Compound; Symmetry; Method; Cell volume V (18 atoms) [Å³]
NbTa₂Ge₂Si₄; #21; DFT (PBEsol); 266.7